Simulation summary

PdPt6In (P4/mmm); r2SCAN; DOS at EF with SOC: 1.07 per eV per atom
SrCuSn2Se4 (Cmcm); r²SCAN+rVV10; DOS at EF with SOC: 0.29 per eV per atom